First-principles data

formula & symmetry & case & functional & MFA Curie temperature from a fit to different magnetic orderings [K] \\
\hline
AgCrSe2 & R3m & transition: Curie & r²SCAN fit to orders, mean field & 314 \\
orthorhombic V$_2$O$_3$F & Amm2 & transition: Curie & r²SCAN+U fit to orders, mean field & 321 \\
cubic K2CrF6 & Fm-3m & - & r²SCAN+U fit to orders, mean field & 1 \\
LuTiO3 & Pnma & transition: Curie & r²SCAN fit to orders, mean field & 202 \\
orthorhombic CrVO$_3$F & Amm2 & - & r²SCAN+U fit to orders, mean field & 288 \\
rhombohedral GaCrSe$_3$ & R3m & - & r²SCAN+rVV10 fit to orders, mean field & 345 \\
trigonal CrSeCl & P3m1 & transition: Curie & r²SCAN+rVV10 fit to orders, mean field & 442 \\
inverse spinel CoFe$_2$O$_4$ & Imma & transition: Curie & r²SCAN+U fit to orders & 943 \\